First-principles data

crystal  space group  functional  cell volume V (10 atoms) [Å³]
EuPd2Si2  I4/mmm  r2SCAN+D4  175.9